{"formula": "tetragonal Pt5HgP", "sg": "P4/mmm, #123", "xc": "DFT-r2SCAN", "volume of the unit cell (7 atoms) [Å³]": 111.4}
{"formula": "AcSbTe", "sg": "P4/nmm", "xc": "r2SCAN+rVV10", "volume of the unit cell [Å³]": 202.7, "number of formula units Z": 2}
{"formula": "tetragonal Hf3GaGe4Te", "sg": "I-4m2, #119", "xc": "r2SCAN+rVV10", "unit cell volume [Å³]": 682.9, "number of formula units Z": 4}
{"formula": "rhombohedral Fe3Ni2", "sg": "R-3m, #166", "xc": "DFT-r2SCAN", "volume of the conventional unit cell (hexagonal axes) [Å³]": 171.6, "number of formula units Z": 3}
{"formula": "rhombohedral Y3Ni3Zn2N2", "sg": "R-3m, #166", "xc": "PET-OMat-S (machine-learned potential)", "cell volume V (hexagonal axes, Z = 6) [Å³]": 955.2, "volume per atom [Å³]": 15.92}
{"formula": "tetragonal Cs2NiPdF6", "sg": "P4/mmm, #123", "xc": "r2SCAN+U", "unit-cell volume [Å³]": 314.0, "number of atoms in the cell": 20}
{"formula": "TeSe", "sg": "P4/mmm", "xc": "PBEsol+SOC", "cell volume [Å³]": 52.96, "number of atoms in the cell": 2}
{"formula": "NiAs-type RhBi", "sg": "P63/mmc, #194", "xc": "HISS", "cell volume V (4 atoms) [Å³]": 81.41}
{"formula": "hexagonal ScBN2", "sg": "P-6m2, #187", "xc": "DFT (LDA)", "cell volume V (Z = 1) [Å³]": 50.08, "volume per atom [Å³]": 12.52}
{"formula": "orthorhombic LuMn2C2", "sg": "Fddd, #70", "xc": "HSE12s", "volume of the conventional unit cell [Å³]": 434.7, "number of atoms in the cell": 40}
{"formula": "NaAcMnWO6", "sg": "Pc", "xc": "DFT-r2SCAN", "unit-cell volume (20 atoms) [Å³]": 255.6, "volume per atom [Å³]": 12.78}
{"formula": "rhombohedral Al2B3P4N", "sg": "R3m, #160", "xc": "DFT-r2SCAN", "volume of the unit cell (hexagonal axes) [Å³]": 416.0, "number of formula units Z": 3}